Simulation summary

When KV(SO4)2 [C2/m] is calculated with r²SCAN+U, the mean field temperature is 1.8 K and the Curie Weiss temperature is -1.4 K. When NaVO2 [C2/m] is calculated with r2SCAN, the mean field temperature is 364 K. We ran r2SCAN on Rb3KHg2F9 [P-3m1] and found that its mean field temperature is 307 K and its Curie Weiss temperature is 272 K. We ran r2SCAN on Ra2GdAg5S6 [C2/m] and found that its mean field temperature is 3.4 K, its Curie Weiss temperature is -3.6 K, its magnon bandwidth is 0.26 meV and its fastest magnon speed is 0.17 km/s. When Sc4FeCu [P4/mmm] is calculated with r2SCAN, the mean field temperature is 1250 K and the Curie Weiss temperature is 1240 K. We ran r2SCAN on Ti3PdPt2 [Cmmm] and found that its mean field temperature is 362 K and its magnon bandwidth is 646 meV. We ran r2SCAN on HfTi5Pt6 [Cmmm] and found that its mean field temperature is 366 K and its magnon bandwidth is 668 meV. We ran r2SCAN on SrGeRuO5 [C2/c] and found that its mean field temperature is 805 K, its Curie Weiss temperature is -696 K, its magnon bandwidth is 333 meV and its fastest magnon speed is 190 km/s.